Simulation summary

formula & space group & theory & result \\
\hline
La2SiN3H & Immm & r2SCAN meta-GGA & conventional cell volume 176.4 Å³; number of atoms in the cell 14 \\
HfTaZr & Imma, No. 74 & DFT (PBEsol) & unit cell volume 248.4 Å³; number of atoms in the cell 12 \\
Li5Cl3Br2 & R-3m & DFT-LDA & cell volume (hexagonal axes) 500.9 Å³; number of formula units Z 3; volume per atom 16.70 Å³ \\
Cd2TeS & P-4m2 & Stillinger-Weber (force field) & volume of the conventional unit cell (4 atoms) 116.5 Å³; volume per atom 29.13 Å³ \\